CuRu₃V₂ [P4/mmm, no. 123]
functional: r2SCAN+rVV10
cell volume per atom: 13 Å^3/atom

Mg4Ag3Sn [R-3m]
functional: r²SCAN
Fermi-level density of states: 0.29 per eV per atom

Mn5O8 [R-3m]
functional: r2SCAN+U
T_ord (mean field): 221 K
θ_CW: -45 K

K₅RbI₆ [C2/m, no. 12]
functional: r2SCAN+rVV10
shortest K–I distance: 3.46 angstrom
shortest Rb–I distance: 3.59 angstrom